DFT results

According to r2SCAN with HSE06 band edges, interstitial O in BaSi2O5 (Pnma) has a (2+/1+) CTL below the CBM of 6.41 eV, a (1+/0) CTL above the VBM of 1.28 eV, a donor ionization energy (1+/0) of 5.32 eV, an acceptor ionization energy (0/1-) of 3.06 eV and a (0/1-) CTL below the CBM of 3.55 eV.
According to DD-RSH-CAM, an indium-for-tantalum substitution in B-Ta2O5 (remark: further charges may be stable) has a (0/1-) CTL below the CBM of 4.41 eV, a (1-/2-) CTL above the VBM of 2.24 eV and a (1-/2-) CTL below the CBM of 3.47 eV.
At the r2SCAN+rVV10 with HSE06 band edges level, P on S's site in stibnite Sb2S3 (Pnma) (site 4c at 0.38 0.25 0.56) shows a (3+/1+) CTL below the CBM of 1.15 eV and a (1+/1-) CTL below the CBM of 0.99 eV.
According to HSE06, Ca on Rb's site in RbOH·H2O (Cmc21) has a donor ionization energy (1+/0) of 0.15 eV.
At the HSE06 level, a vacancy on the scandium sublattice in ScAlN2 (Pmc21, No. 26) shows a (3+/2+) CTL below the CBM of 3.47 eV, a (2-/3-) CTL above the VBM of 2.07 eV and a (2-/3-) CTL below the CBM of 2.16 eV.
At the r2SCAN with HSE06 band edges level, a carbon-for-oxygen substitution in Sr3WO6 (R-3, No. 148) (18f site, fractional coordinates 0.03, 0.18, 0.41) (remark: further charges may be stable) shows a (4+/3+) CTL below the CBM of 4.09 eV, a (3+/2+) CTL above the VBM of 1.86 eV, a (3+/2+) CTL below the CBM of 2.87 eV, a (2+/1+) CTL above the VBM of 2.54 eV and a (2+/1+) CTL below the CBM of 2.19 eV.
At the r2SCAN with HSE06 band edges level, a carbon-for-arsenic substitution in Ba3(BO3)As (P63/mmc, No. 194) shows a (2+/1+) CTL below the CBM of 2.17 eV, an acceptor ionization energy (0/1-) of 1.35 eV and a (0/1-) CTL below the CBM of 0.94 eV.
At the r2SCAN with HSE06 band edges level, a sulfur-for-fluorine substitution in parascandolaite (KMgF3) (remark: further charges may be stable) shows a (3+/2+) CTL below the CBM of 8.29 eV, a (2+/1+) CTL above the VBM of 1.70 eV, a (2+/1+) CTL below the CBM of 7.91 eV, a (1+/0) CTL above the VBM of 2.99 eV and a donor ionization energy (1+/0) of 6.61 eV.
According to r2SCAN with HSE06 band edges, an iron-for-aluminum substitution in Sr6Al7O16F (I-42d, No. 122) (atomic position 16e: 0.02, 0.73, 0.39) has a (2+/1+) CTL below the CBM of 4.88 eV, a (1+/0) CTL above the VBM of 1.46 eV, a donor ionization energy (1+/0) of 3.80 eV and an acceptor ionization energy (0/1-) of 4.68 eV.
According to r2SCAN with HSE06 band edges, a native oxygen interstitial in Ca6SnO8 (Fm-3m, No. 225) has a (2+/1+) CTL below the CBM of 4.45 eV, a (1+/0) CTL above the VBM of 1.06 eV, a donor ionization energy (1+/0) of 3.85 eV, an acceptor ionization energy (0/1-) of 3.25 eV and a (0/1-) CTL below the CBM of 1.65 eV.